Compound	Symmetry	Functional	States at the Fermi level per eV per atom of its element (Mo 4d)	States at the Fermi level per eV per atom of its element (Fe 3d)	States at the Fermi level per eV per atom of its element (B 2p)
molybdenum iron boride	Immm, no. 71	r2SCAN	0.51	0.73	0.074